Simulation summary

With r²SCAN+rVV10, we obtain for CsNpSe3Tl (P2_1/m) a Np 5f orbital occupancy per atom of 3.9, a centre of gravity of the occupied Np 5f states with respect to the top of the valence band of -0.89 eV, a Se 4p orbital occupancy per atom of 4.6 and a centre of gravity of the occupied Se 4p states with respect to the top of the valence band of -1.76 eV.
Calculations on GaSi2V5 (I4/mcm) with DFT (r2SCAN) yield a V 3d orbital occupancy per atom of 4.0, a DOS-weighted average of E − EF over occupied V 3d states of -1.68 eV, a Si 3p orbital occupancy per atom of 3.1, a DOS-weighted average of E − EF over occupied Si 3p states of -3.47 eV, a Ga 4s orbital occupancy per atom of 1.1 and a DOS-weighted average of E − EF over occupied Ga 4s states of -7.36 eV.
With r²SCAN+rVV10, we obtain for Mo3Se2Te4 (P-6m2) a Mo 4d orbital occupancy per atom of 5.4, a centre of gravity of the occupied Mo 4d states with respect to the top of the valence band of -2.51 eV, a Te 5s orbital occupancy per atom of 1.8, a centre of gravity of the occupied Te 5s states with respect to the top of the valence band of -11.25 eV, a Te 5p orbital occupancy per atom of 4.1 and a centre of gravity of the occupied Te 5p states with respect to the top of the valence band of -3.04 eV.
With DFT (r2SCAN), we obtain for Ba2PtZn3Sn4 (P-4m2) a Ba 5p orbital occupancy per atom of 6.0, a DOS-weighted average of E − EF over occupied Ba 5p states of -13.67 eV, a Pt 5d orbital occupancy per atom of 9.2, a DOS-weighted average of E − EF over occupied Pt 5d states of -2.97 eV, a Zn 3d orbital occupancy per atom of 10 and a DOS-weighted average of E − EF over occupied Zn 3d states of -7.59 eV.